Simulation summary

crystal; symmetry; theory; result
monoclinic SnPtS₃Se; Pm, No. 6; PBE+D3(BJ); unit cell volume (6 atoms) 124.7 Å³
huntite-type GdFe₃(BO₃)₄; -; r2SCANh; unit cell volume (hexagonal axes, 60 atoms) 597.6 Å³
tetragonal CaO₂; I4/mmm, No. 139; MACE-MPA-0 (machine-learned potential); cell volume (Z = 2) 76.90 Å³
ZrTiC; R3m; PET-MAD-S 1.6 (machine-learned potential); "volume of the unit cell (hexagonal axes) 138.8 Å³; number of atoms in the cell 9; volume per atom 15.42 Å³"
AgAu5Cu; Imm2; MACE-MPA-0 (machine-learned potential); "volume of the unit cell (Z = 2) 242.3 Å³; volume per atom 17.31 Å³"
tetragonal La₇Co₂Ag; P4/mbm, No. 127; PBE; unit cell volume (20 atoms) 586.4 Å³
rhombohedral LaSc₂AlO₆; R3, No. 146; vdW-DF-cx; "unit cell volume (hexagonal axes) 344.6 Å³; number of formula units Z 3"
trigonal ordered Ge₀.₇₅Si₀.₂₅; P3̄m1, No. 164; Tersoff (force field); "unit cell volume 175.5 Å³; number of atoms in the cell 8; volume per atom 21.94 Å³"